Computed values

crystal	symmetry	theory	result
PdRuY2C	P4/mmm, tetragonal	DFT-r2SCAN	energy above hull 42 meV/atom; cohesive energy 5.82 eV/atom; states at Fermi level 0.51 per eV per atom; unenhanced Sommerfeld coefficient 6.05 mJ/(mol K²); density 7.05 g/cm³
Ce$_{2}$Fe$_{17}$H$_{3}$	R-3m	DFT-r2SCAN	energy above hull 112 meV/atom; cohesive energy 4.31 eV/atom; states at Fermi level 0.66 per eV per atom; unenhanced Sommerfeld coefficient 34.1 mJ/(mol K²); density 7.61 g/cm³
CaAu$_{2}$Bi	Amm2	DFT-r2SCAN	energy above hull 114 meV/atom; cohesive energy 3.31 eV/atom; states at Fermi level 0.43 per eV per atom; unenhanced Sommerfeld coefficient 4.04 mJ/(mol K²); density 10.91 g/cm³; formation energy with spin-orbit coupling -0.484 eV/atom
Co3CuN	Pm-3m	DFT-r2SCAN	energy above hull 51 meV/atom; cohesive energy 4.52 eV/atom; states at Fermi level 0.34 per eV per atom; unenhanced Sommerfeld coefficient 4.05 mJ/(mol K²); density 8.19 g/cm³
CuIn$_{2}$	Fddd	DFT-r2SCAN	energy above hull 62 meV/atom; cohesive energy 2.91 eV/atom; states at Fermi level 0.32 per eV per atom; unenhanced Sommerfeld coefficient 2.25 mJ/(mol K²); density 8.23 g/cm³
La$_{5}$RhAu$_{2}$N	Cmc2$_{1}$	DFT-r2SCAN	energy above hull 25 meV/atom; cohesive energy 5.01 eV/atom; states at Fermi level 0.61 per eV per atom; unenhanced Sommerfeld coefficient 13.05 mJ/(mol K²); density 7.98 g/cm³; formation energy with spin-orbit coupling -0.938 eV/atom
Ca$_{3}$In$_{2}$Bi$_{4}$	Pnnm	r2SCAN+rVV10	energy above hull 4 meV/atom; cohesive energy 3.13 eV/atom; states at Fermi level 0.03 per eV per atom; unenhanced Sommerfeld coefficient 0.63 mJ/(mol K²); density 6.78 g/cm³; formation energy with spin-orbit coupling -0.665 eV/atom
Ca$_{2}$Cu$_{4}$GaSi$_{3}$	P-4m2	DFT-r2SCAN	energy above hull 30 meV/atom; cohesive energy 4.04 eV/atom; states at Fermi level 0.36 per eV per atom; unenhanced Sommerfeld coefficient 8.4 mJ/(mol K²); density 4.99 g/cm³
Ti$_{4}$Ta$_{2}$Sn$_{3}$C$_{3}$	C2/c	DFT-r2SCAN	energy above hull 26 meV/atom; cohesive energy 6.29 eV/atom; states at Fermi level 0.49 per eV per atom; unenhanced Sommerfeld coefficient 13.8 mJ/(mol K²); density 8.69 g/cm³; formation energy with spin-orbit coupling -0.681 eV/atom
YZrRh	P-62m	DFT-r2SCAN	energy above hull 59 meV/atom; cohesive energy 5.69 eV/atom; states at Fermi level 1.02 per eV per atom; unenhanced Sommerfeld coefficient 7.20 mJ/(mol K²); density 7.04 g/cm³
Ca4In3Sn	P4/mmm	DFT-r2SCAN	energy above hull 58 meV/atom; cohesive energy 2.95 eV/atom; states at Fermi level 0.43 per eV per atom; unenhanced Sommerfeld coefficient 8.08 mJ/(mol K²); density 4.57 g/cm³; formation energy with spin-orbit coupling -0.602 eV/atom
Fe$_{7}$Nb(PO$_{4}$)$_{12}$	P1	r2SCAN+U	energy above hull 155 meV/atom; states at Fermi level 0.24 per eV per atom; unenhanced Sommerfeld coefficient 37.4 mJ/(mol K²); density 3.06 g/cm³
Sc$_{4}$CuS$_{2}$	Cmcm	DFT-r2SCAN	energy above hull 14 meV/atom; cohesive energy 4.99 eV/atom; states at Fermi level 0.43 per eV per atom; unenhanced Sommerfeld coefficient 7.14 mJ/(mol K²); density 3.81 g/cm³
Sr$_{2}$Pt$_{4}$Ga$_{3}$Si	P-4m2	DFT-r2SCAN	energy above hull 23 meV/atom; cohesive energy 4.88 eV/atom; states at Fermi level 0.52 per eV per atom; unenhanced Sommerfeld coefficient 12.3 mJ/(mol K²); density 10.2 g/cm³; formation energy with spin-orbit coupling -0.908 eV/atom
NbCrGaC	P-6m2	DFT-r2SCAN	energy above hull 59 meV/atom; cohesive energy 5.42 eV/atom; states at Fermi level 0.40 per eV per atom; unenhanced Sommerfeld coefficient 3.76 mJ/(mol K²); density 7.17 g/cm³
MnGaSi	I4/mmm	DFT-r2SCAN	energy above hull 122 meV/atom; cohesive energy 3.69 eV/atom; states at Fermi level 0.42 per eV per atom; unenhanced Sommerfeld coefficient 2.94 mJ/(mol K²); density 6.40 g/cm³